Simulation summary

rhombohedral Sr₃BiO₆ (R3̄) by OFR2 -> volume of the conventional unit cell (hexagonal axes) 490.8 Å³, number of formula units Z 3
orthorhombic dicadmium stannate by PET-MAD-S 1.6+D3(BJ) (machine-learned potential) -> volume of the conventional unit cell 175.7 Å³, number of formula units Z 2
Sr2ZnSnSe5 (Cmc21) by r2SCAN+rVV10 -> volume of the conventional unit cell 936.7 Å³, number of atoms in the cell 36
tetragonal TlLa₂BiO₇ (P4₁22) by DFT (r2SCAN) -> volume of the conventional unit cell 671.4 Å³, number of atoms in the cell 44
orthorhombic Mo₄Cu₃Pt (Fmm2) by DFT (r2SCAN) -> volume of the conventional unit cell 449.3 Å³, number of formula units Z 4
monoclinic BiTaS₄ (C2/m) by r2SCAN+D3(BJ) -> volume of the conventional unit cell 281.4 Å³, number of atoms in the cell 12
tetragonal Ta₂Nb₂Pd (I4/mmm) by DFT (r2SCAN) -> volume of the conventional unit cell (Z = 2) 174.6 Å³
hexagonal diamond Si (P63/mmc) by modified Tersoff (force field) -> volume of the conventional unit cell (4 atoms) 80.21 Å³, volume per atom 20.05 Å³
Ga3Si5P2 (R-3m) by DFT (r2SCAN) -> volume of the conventional unit cell (hexagonal axes) 1231 Å³, number of atoms in the cell 60
monoclinic W₃MoSe₂Te₆ (Pm) by optB88-vdW -> volume of the conventional unit cell 317.5 Å³, number of formula units Z 1
orthorhombic erbium monosilicide (Cmcm) by vdW-DF-cx -> volume of the conventional unit cell 164.0 Å³, number of atoms in the cell 8
orthorhombic Zr₃P₂O₃ (Cmcm) by SevenNet-l3i5 (machine-learned potential) -> volume of the conventional unit cell (Z = 4) 569.4 Å³
LaWO4Cl (P21/c) by DFT (r2SCAN) -> volume of the conventional unit cell (28 atoms) 452.5 Å³
pyrite-type osmium diselenide by PET-OMat (a learned potential that was trained on PBE), at its own relaxed structure and not DFT's -> volume of the conventional unit cell (Z = 4) 217.9 Å³, volume per atom 18.16 Å³
CSi2 (P3m1) by DFT (r2SCAN) -> volume of the conventional unit cell (Z = 2) 76.60 Å³
Mg3AsI3 (P-3m1) by DFT (r2SCAN) -> volume of the conventional unit cell 434.0 Å³, number of formula units Z 2, volume per atom 31.00 Å³
tetragonal TaCu (P4/nmm) by MACE-MPA-0 (machine-learned potential) -> volume of the conventional unit cell 60.97 Å³, number of formula units Z 2, volume per atom 15.24 Å³
Mg4CuAg3Sb4 (I-4c2) by r2SCAN+rVV10 -> volume of the conventional unit cell 1028 Å³, number of atoms in the cell 48
triclinic Zn₂SnGePAs₃ (P1) by hybrid DFT (HSE06) -> volume of the conventional unit cell 187.4 Å³, number of formula units Z 1
monoclinic La₁₀PN (P2/m) by DFT-PBEsol -> volume of the conventional unit cell (Z = 1) 381.2 Å³
rhombohedral InGaO₃ (R32) by PBEsol+D3(BJ) -> volume of the conventional unit cell (hexagonal axes, 30 atoms) 333.9 Å³
hexagonal MgZnSn (P6₃/mmc) by r2SCAN+SOC -> volume of the conventional unit cell 122.6 Å³, number of atoms in the cell 6
CaCo3SnGe (P-6m2) by DFT (r2SCAN) -> volume of the conventional unit cell 95.95 Å³, number of atoms in the cell 6
orthorhombic Sr₄Ag₃Cd (Pmm2) by DFT (r2SCAN) -> volume of the conventional unit cell 261.0 Å³, number of formula units Z 1
trigonal Zn₃Mo₂N₄ (P3m1) by DFT (r2SCAN) -> volume of the conventional unit cell 789.8 Å³, number of formula units Z 8
orthorhombic germanium(II) selenide (Pmma) by r2SCAN+D3(BJ) -> volume of the conventional unit cell 115.1 Å³, number of formula units Z 2
orthorhombic tetraindium tritelluride (Pnnm) by vdW-DF-cx -> volume of the conventional unit cell 880.6 Å³, number of atoms in the cell 28, volume per atom 31.45 Å³
tetragonal UBiTe (P4/nmm) by DFT-PBEsol -> volume of the conventional unit cell (6 atoms) 168.8 Å³, volume per atom 28.14 Å³
trigonal ordered Ga₀.₅Al₀.₅N (P3m1) by DFT-PBEsol -> volume of the conventional unit cell 43.68 Å³, number of atoms in the cell 4
orthorhombic SiAsCl (Ima2) by PBE+D3(BJ) -> volume of the conventional unit cell 320.6 Å³, number of atoms in the cell 12
orthorhombic RuC₂ (Pmmn) by DFT-PBE -> volume of the conventional unit cell 58.95 Å³, number of formula units Z 2
hexagonal Sr₂CaI₆ (P6̄2m) by DFT (r2SCAN) -> volume of the conventional unit cell 333.7 Å³, number of formula units Z 1